{"compound": "Ba3SbBO3", "space_group": "P63/mmc", "method": "HSE06", "calculated band gap [eV]": 2.38}